DFT results

Sc (Fm-3m) | DFT-r2SCAN | unit cell volume (4 atoms) 100.9 Å³ | volume per atom 25.22 Å³
Ti-Mn-Ni-Ga compound TiMnNi2Ga2 (P6_3/mmc) | DFT-r2SCAN | volume of the unit cell (Z = 2) 157.9 Å³ | volume per atom 13.16 Å³
Li2CuBi (F-43m) | DFT-r2SCAN | volume of the conventional unit cell (16 atoms) 272.3 Å³ | volume per atom 17.02 Å³
RbAuO$_{2}$ (P2$_{1}$/m) | MACE-MPA-0 (machine-learned potential) | conventional cell volume (8 atoms) 186.0 Å³ | volume per atom 23.25 Å³
ScLaPt2Al2 (P-3m1) | rev-vdW-DF2 | conventional cell volume (6 atoms) 121.4 Å³
TiRu$_{2}$MoN$_{4}$ (P3m1) | DFT-r2SCAN | unit cell volume 81.07 Å³ | number of formula units Z 1
NbPt$_{3}$ (I4/mmm) | PET-OMat-S (machine-learned potential) | unit cell volume (8 atoms) 127.6 Å³
RuBr$_{3}$ (ruthenium(III) bromide) (P6$_{3}$/mcm) | r²SCAN+rVV10 | unit-cell volume 208.3 Å³ | number of atoms in the cell 8
Sr2PbTiO6 (P4mm) | DFT-PBE | volume of the unit cell 150.9 Å³ | number of atoms in the cell 10
BaPdTe2 (I-4m2) | DFT-PBEsol | conventional cell volume 238.1 Å³ | number of atoms in the cell 8
AgAsSe$_{2}$ (R$\bar{3}$m) | DFT (LDA) | unit cell volume (hexagonal axes, Z = 3) 243.0 Å³ | volume per atom 20.25 Å³
Na$_{2}$La$_{4}$Ta$_{2}$S$_{11}$O (P1) | DFT-r2SCAN | conventional cell volume 455.2 Å³ | number of atoms in the cell 20
ZrCo$_{3}$Ge$_{2}$ (C2/m) | DFT-r2SCAN | cell volume V (Z = 6) 501.8 Å³ | volume per atom 13.94 Å³
ordered Sn$_{0.5}$Si$_{0.5}$O$_{2}$ (C2) | SevenNet-0 (machine-learned potential) | unit-cell volume 442.5 Å³ | number of atoms in the cell 24 | volume per atom 18.44 Å³
Y2PtSnO6 (R-3) | DFT-PBE | unit cell volume (hexagonal axes) 431.3 Å³ | number of formula units Z 3 | volume per atom 14.38 Å³
Zn$_{3}$SSe$_{2}$ (Immm) | DFT-r2SCAN | volume of the unit cell (12 atoms) 215.5 Å³